DFT results

At the r2SCAN level, Sr2NbN3 (C2/c) shows a formation energy relative to the convex hull of 96 meV/atom, an E<sub>coh</sub> of 5.26 eV/atom and a D<sub>calc</sub> of 4.91 g/cm³.
At the MS0 level, CdZn5S4Se2 (P3m1) (remark: doubtful: the cell isn't fully relaxed) shows a hole effective mass (harmonic mean over directions) of 0.408 m_e.